First-principles data

LaVSi [P4/nmm]
functional: DFT-r2SCAN
net magnetic moment: 0.00 μB per formula unit

LiCa3OsO6 [R-3c, No. 167]
functional: DFT-r2SCAN
net magnetic moment: 0.00 μB per formula unit

KGd2Cl4F3 [Cmmm, No. 65]
functional: DFT-r2SCAN
net magnetic moment: 14.0 μB per formula unit

Ti3Cu4 [I4/mmm]
functional: AM05
net magnetic moment: 0.34 μB per formula unit

NbNiIr [Ama2, No. 40]
functional: DFT-r2SCAN
net magnetic moment: 0.00 μB per formula unit

Ca3Al2As4 [C2/c, No. 15]
functional: DFT-r2SCAN
net magnetic moment: 0.00 μB per formula unit

NaCa3VN4 [P-1, No. 2]
functional: DFT-PBE
net magnetic moment: 0.00 μB per formula unit

Ba2CaRuO6 [I4/m, No. 87]
functional: HSE12s
remark: not the ground state
net magnetic moment: 2.0 μB per formula unit

Pb3Rh2Te3 [R-3, No. 148]
functional: r2SCAN+rVV10
net magnetic moment: 0.00 μB per formula unit

Cs2GeF6 [P-3m1, No. 164]
functional: DFT-r2SCAN
net magnetic moment: 0.00 μB per formula unit

Ca7GdF16 [P-6m2, No. 187]
functional: DFT-r2SCAN
remark: the magnetic order is undecided
net magnetic moment: 6.83 μB per formula unit

Sc2TcAu [P4/mmm]
functional: DFT-r2SCAN
net magnetic moment: 0.00 μB per formula unit

AcHS [P4/nmm, No. 129]
functional: DFT-r2SCAN
net magnetic moment: 0.00 μB per formula unit

GeBrCl4 [P-3, No. 147]
functional: r2SCAN+rVV10
net magnetic moment: 0.00 μB per formula unit

Mg2Zr2Se3S2 [P-3m1, No. 164]
functional: DFT-PBE
net magnetic moment: 0.00 μB per formula unit

TiCuSn [P63mc, No. 186]
functional: DFT-r2SCAN
net magnetic moment: 0.00 μB per formula unit